DFT results

According to vdW-DF-cx, substitutional nickel on the zinc site (next to 4 Ge and 8 Pt) in MgPt$_4$Zn$_2$Ge in P4/mmm, tetragonal (doped with 25% nickel) has an electronic DOS in a window of about ±0.4 eV centered on the Fermi energy of 0.372 states/eV per atom, a M$_{tot}$ per cell of 0.000 μ_B and a largest local spin magnetic moment μ$_{spin}$ of 0.000 μ_B.